Simulation summary

| formula | symmetry | theory | result |
|---|---|---|---|
| UWN4 | P4/mmm | SevenNet-0 (machine-learned potential) | volume of the unit cell (6 atoms) 66.06 Å³ |
| tetragonal LiRbBr2 | P4/nmm | BEEF-vdW | volume of the unit cell 260.8 Å³; number of formula units Z 2 |
| Na3Np2NbN6 | P-1 | r²SCAN | volume of the unit cell 331.0 Å³; number of atoms in the cell 24 |
| hexagonal Co2Cr | P63/mmc | vdW-DF2 | volume of the unit cell (Z = 2) 68.73 Å³; volume per atom 11.46 Å³ |
| hexagonal PdAgAu2 | P-6m2 | EAM (force field) | volume of the unit cell (Z = 1) 65.42 Å³; volume per atom 16.35 Å³ |
| triclinic In2MnMgBr6 | P-1 | r²SCAN+U+rVV10 | volume of the unit cell (Z = 1) 286.9 Å³; volume per atom 28.69 Å³ |
| tetragonal MoTiLi2O6 | P4/mmm | PET-MAD-S 1.6 (machine-learned potential) | volume of the unit cell (Z = 1) 112.4 Å³ |
| triclinic SnTi4O10 | P-1 | r²SCANh | volume of the unit cell 320.1 Å³; number of formula units Z 2 |
| triclinic RuTlK2Cl6 | P-1 | r²SCAN+rVV10 | volume of the unit cell (Z = 1) 277.6 Å³; volume per atom 27.76 Å³ |
| tetragonal Mo5Nb4Ta | P4/mmm | r²SCAN | volume of the unit cell 166.7 Å³; number of formula units Z 1 |
| half-Heusler SnAuSc | F-43m | PBEsol | volume of the unit cell 264.6 Å³; number of atoms in the cell 12 |
| BaPdRuSi2 | I-4m2 | LDA | volume of the unit cell (10 atoms) 195.4 Å³ |
| tetragonal GaInPu2 | P4/mmm | PET-OMat-S (machine-learned potential) | volume of the unit cell 93.99 Å³; number of formula units Z 1; volume per atom 23.50 Å³ |
| hexagonal Mo3NaS6 | P6322 | r²SCAN+rVV10 | volume of the unit cell 392.6 Å³; number of atoms in the cell 20; volume per atom 19.63 Å³ |
| tetragonal GaTiSb | P4/nmm | OFR2 | volume of the unit cell 113.0 Å³; number of atoms in the cell 6 |
| triclinic C12H8O4 | P-1 | r²SCAN+rVV10 | volume of the unit cell (Z = 1) 217.4 Å³; volume per atom 9.060 Å³ |
| CuScCl2Br2 | Cm | PET-MAD-S 1.6+D3(BJ) (machine-learned potential) | volume of the unit cell (Z = 2) 289.6 Å³ |
| trigonal ZnMg5O6 | P31m | MACE-MPA-0+D3(BJ) (machine-learned potential) | volume of the unit cell 142.3 Å³; number of atoms in the cell 12 |
| monoclinic Ga3AlP3As | Cm | optB88-vdW | volume of the unit cell 351.4 Å³; number of formula units Z 2; volume per atom 21.97 Å³ |
| rhombohedral WHfCSi | R3m | MACE-MPA-0 (machine-learned potential) | volume of the unit cell (hexagonal axes) 168.5 Å³; number of formula units Z 3; volume per atom 14.04 Å³ |
| hexagonal ZnNaGe | P-6m2 | r²SCAN | volume of the unit cell (9 atoms) 174.0 Å³ |
| tetragonal GaNaSe2 | I-4m2 | r²SCAN+rVV10 | volume of the unit cell 187.1 Å³; number of formula units Z 2 |
| cubic Ta4CP3 | Pm-3m | LDA | volume of the unit cell 114.7 Å³; number of atoms in the cell 8 |
| W5Mo | Cmmm | r²SCAN | volume of the unit cell (12 atoms) 191.1 Å³; volume per atom 15.93 Å³ |